First-principles data

crystal; space group; case; theory; remark; defect formation energy at mid-gap [eV]
PbTi2O6; C2/m; O vacancy, site 4i at 0.35 0 0.89, in equilibrium with the phases into which the crystal would decompose; r2SCAN with HSE06 band edges; further charges may be stable; -0.45